{"formula": "fluorite-type SrCl2", "sg": "Fm-3m", "xc": "PET-MAD-S 1.6 (machine-learned potential)", "cell volume [Å³]": 341.4, "number of atoms in the cell": 12}
{"formula": "orthorhombic CsMgCrF6", "sg": "#74", "xc": "r2SCAN+U", "cell volume [Å³]": 543.2, "number of formula units Z": 4}